First-principles data

* C3Hf8N5 (No. 2), neutral hafnium vacancy defect (site 2 of 4), 32 atoms per supercell, pure elements as reference: r2SCAN ΔEf 4.91 eV
* HgMoO4 (mercuric molybdate) (No. 15): r2SCANh calculated minimum vertical gap between the valence and conduction bands 3.66 eV, density ρ 7.29 g/cm3, formation energy with respect to competing phases -72 meV/atom
* half-Heusler ScNiBi (F-43m): r2SCAN total magnetic moment per atom 0.00 Bohr magnetons per atom
* CdGeO3 ilmenite (R-3): HSE06 calculated minimum vertical gap between the valence and conduction bands 3.34 eV